DFT results

crystal, space group, functional, result
Tl2Pb2TeO6, "C2/m, No. 12", r²SCAN, formation energy -1.05 eV/atom
kesterite Ag2ZnGeSe4, -, "the study of doping limits (r2SCAN, against HSE06's band edges)", n-type doping limit below the conduction-band bottom 0.16 eV; p-type doping limit above the valence-band top 0.10 eV
BaAgI3, "C2/m, No. 12", r2SCAN+rVV10 shifted to the HSE06 gap, onset of direct absorption at 1 per μm 3.93 eV; calculated onset above band gap 0.14 eV; onset of direct absorption at 10 per μm 4.55 eV; direct absorption at 589 nm 0.00 per μm; efficiency of an ideal solar cell 0.5 μm thick by direct absorption 0.1 %
KScIn2Cl6, R-3, r2SCAN+rVV10, elastic constant (C11) 29.1 GPa; elastic constant (C12) 14.9 GPa; elastic constant (C13) 11.1 GPa; elastic constant (C33) 19.1 GPa; elastic constant (C44) 8.4 GPa; elastic constant (C14) -2.3 GPa